* Tm2Cu2In (space group P4/mbm): r²SCAN molar heat capacity at constant volume at 50 K 59.5 J/(mol K), molar heat capacity at constant volume at 100 K 100.0 J/(mol K), molar heat capacity at constant volume at 200 K 117.5 J/(mol K), molar heat capacity at constant volume at 298 K 121.5 J/(mol K), molar heat capacity at constant volume at 600 K 124.0 J/(mol K), molar heat capacity at constant volume at 1000 K 124.5 J/(mol K)
* Ca5Ta4O15 (space group P-3c1): r²SCAN molar heat capacity at constant volume at 50 K 70 J/(mol K), molar heat capacity at constant volume at 100 K 202 J/(mol K), molar heat capacity at constant volume at 200 K 377 J/(mol K), molar heat capacity at constant volume at 298 K 466 J/(mol K), molar heat capacity at constant volume at 600 K 557 J/(mol K), molar heat capacity at constant volume at 1000 K 583 J/(mol K)